At the r²SCAN+U level, Ba₂MnO₃F (space group P4/nmm) (absolute temperature 300 K) shows a median group speed of heat-carrying modes in the direction of best heat conduction of 1.9 km s⁻¹ and a median lifetime of the phonons responsible for heat conduction along the easiest heat-flow direction of 4.3 ps.
At the r²SCAN+rVV10 level, orthorhombic GeS2 (space group Fdd2) (at 600 K) shows a median heat-carrier speed in the least thermally conductive direction of 1.3 km s⁻¹ and a τ_median of heat carriers along the axis of smallest κ of 5.0 ps.
According to r²SCAN+rVV10, CrSbS₄ (space group C2/m) (absolute temperature 300 K) has a median group speed of heat-carrying modes in the direction of best heat conduction of 3.0 km s⁻¹ and a median lifetime of the phonons responsible for heat conduction along the easiest heat-flow direction of 19 ps.
At the r²SCAN+rVV10 level, nickel palladium sulfide (NiPdS₄) (space group C2/c) (absolute temperature 300 K) shows a median group speed of heat-carrying modes in the direction of best heat conduction of 3.1 km s⁻¹ and a median lifetime of the phonons responsible for heat conduction along the easiest heat-flow direction of 9.1 ps.